{"compound": "Hf5Cu", "space_group": "P4/mmm", "method": "r²SCAN", "volume of the conventional unit cell [Å³]": 122.8, "number of formula units Z": 1, "volume per atom [Å³]": 20.47}
{"compound": "In3GeO6", "space_group": "No. 36", "method": "r²SCAN", "cell volume V (40 atoms) [Å³]": 517.6}
{"compound": "galena (lead sulfide)", "space_group": "No. 225", "method": "r²SCAN", "unit cell volume (Z = 4) [Å³]": 213.3}
{"compound": "KGe2N3", "space_group": "No. 36", "method": "r²SCAN", "unit cell volume [Å³]": 313.2, "number of atoms in the cell": 24}
{"compound": "NbAg2AsO6", "space_group": "No. 2", "method": "SevenNet-l3i5 (machine-learned potential)", "unit-cell volume (Z = 2) [Å³]": 306.7}
{"compound": "MoVSi", "space_group": "No. 216", "method": "PBE+rVV10L", "conventional cell volume [Å³]": 201.5, "number of atoms in the cell": 12, "volume per atom [Å³]": 16.79}
{"compound": "PtCu6", "space_group": "R-3m", "method": "GFN1-xTB (tight binding)", "unit cell volume (hexagonal axes) [Å³]": 304.0, "number of atoms in the cell": 21}
{"compound": "Co4Si3O12", "space_group": "I-42d", "method": "r²SCAN", "conventional cell volume (76 atoms) [Å³]": 702.2}
{"compound": "ZnAg2O2", "space_group": "No. 14", "method": "PET-OMat-S (machine-learned potential)", "cell volume V [Å³]": 300.6, "number of atoms in the cell": 20}
{"compound": "tricalcium aluminate", "space_group": "No. 139", "method": "r²SCAN", "unit cell volume (22 atoms) [Å³]": 252.3}
{"compound": "CuSb2VO6", "space_group": "No. 14", "method": "PBE+U", "unit cell volume [Å³]": 305.0, "number of formula units Z": 2, "volume per atom [Å³]": 15.25}
{"compound": "Ru2SrGe2", "space_group": "No. 139", "method": "GGA-PBEsol", "unit-cell volume (10 atoms) [Å³]": 187.7, "volume per atom [Å³]": 18.77}
{"compound": "Bi2BeK2Cs2", "space_group": "No. 160", "method": "PET-OMat-S (machine-learned potential)", "unit cell volume (hexagonal axes, Z = 3) [Å³]": 1041}
{"compound": "Bi2Mg2Sr", "space_group": "No. 164", "method": "r²SCAN", "cell volume (5 atoms) [Å³]": 160.5, "volume per atom [Å³]": 32.09}
{"compound": "Ga3As2Sb", "space_group": "Cmc21", "method": "PET-OMAD-S (machine-learned potential)", "volume of the unit cell [Å³]": 589.0, "number of formula units Z": 4}
{"compound": "Co6MoAl", "space_group": "No. 123", "method": "LDA", "volume of the conventional unit cell (Z = 1) [Å³]": 84.70}
{"compound": "Ni7Al2Ge2", "space_group": "P-6m2", "method": "MACE-MPA-0 (machine-learned potential)", "unit cell volume [Å³]": 137.3, "number of formula units Z": 1}
{"compound": "AuSbSe", "space_group": "No. 29", "method": "r2SCAN+D4", "unit cell volume [Å³]": 311.2, "number of formula units Z": 4, "volume per atom [Å³]": 25.93}
{"compound": "Sn3Fe3Ru3TiHf2", "space_group": "No. 44", "method": "SevenNet-0 (machine-learned potential)", "unit-cell volume [Å³]": 375.4, "number of formula units Z": 2}
{"compound": "Al4BNSb4", "space_group": "No. 160", "method": "HSE", "cell volume (hexagonal axes, Z = 3) [Å³]": 683.6}
{"compound": "LiGeP", "space_group": "No. 160", "method": "rev-vdW-DF2", "unit cell volume (hexagonal axes, 9 atoms) [Å³]": 185.4}
{"compound": "PbMgIn2", "space_group": "No. 194", "method": "TPSS", "unit cell volume [Å³]": 230.2, "number of atoms in the cell": 8}
{"compound": "NiTaB", "space_group": "No. 63", "method": "r²SCAN", "cell volume V (Z = 4) [Å³]": 131.8, "volume per atom [Å³]": 10.98}
{"compound": "Cu5Pt", "space_group": "No. 10", "method": "HSE", "volume of the conventional unit cell [Å³]": 75.26, "number of atoms in the cell": 6, "volume per atom [Å³]": 12.54}
{"compound": "In4As2NSb", "space_group": "No. 6", "method": "LDA", "volume of the conventional unit cell [Å³]": 203.6, "number of atoms in the cell": 8, "volume per atom [Å³]": 25.45}
{"compound": "Zn3Sr2BaO6", "space_group": "No. 5", "method": "revPBE", "unit cell volume (24 atoms) [Å³]": 399.4, "volume per atom [Å³]": 16.64}
{"compound": "2H-gallium phosphide", "method": "r2SCAN-L", "cell volume [Å³]": 81.28, "number of atoms in the cell": 4}
{"compound": "D019 Ir3Mo", "method": "BEEF-vdW", "unit cell volume (8 atoms) [Å³]": 118.1}
{"compound": "CoWSi", "space_group": "No. 62", "method": "MACE-MPA-0 (machine-learned potential)", "unit cell volume (12 atoms) [Å³]": 147.4}
{"compound": "Bi2Te3-type In2Te3", "space_group": "R-3m", "method": "optB88-vdW", "cell volume (hexagonal axes, 15 atoms) [Å³]": 486.8}
{"compound": "NbWS4", "space_group": "P-6m2", "method": "GFN1-xTB (tight binding)", "unit cell volume [Å³]": 100.8, "number of formula units Z": 1}
{"compound": "MoGeHf", "space_group": "No. 107", "method": "GGA-PBEsol", "unit cell volume (Z = 2) [Å³]": 101.2, "volume per atom [Å³]": 16.86}